First-principles data

## Co1 In3 Mg1 [Pm3̄m]
PBEsol results
cell volume (Z = 1): 117.2 Å³

## Co1 Cs3 O5 [C2/m]
r2SCAN+U results
cell volume: 807.8 Å³
number of atoms in the cell: 36

## Mg1 N8 Ti6 [Fm3̄m]
r²SCAN results
conventional cell volume (60 atoms): 586.8 Å³

## Cd2 S1 Se1 [P4̄m2]
r²SCAN results
volume of the conventional unit cell (4 atoms): 108.5 Å³

## B1 In1 Ta3 [Pm3̄m]
optPBE-vdW results
unit cell volume (Z = 1): 85.96 Å³

## Al2 Ga2 La1 [I4/mmm]
r²SCAN results
conventional cell volume: 202.7 Å³
number of formula units Z: 2
volume per atom: 20.27 Å³

## Cl20 F1 Ge1 Nb9 O9 [Cm]
r2SCAN+D4 results
unit cell volume: 1697 Å³
number of formula units Z: 2

## Mg3Y3AuSi2 [P-62m]
r²SCAN results
cell volume V (9 atoms): 195.0 Å³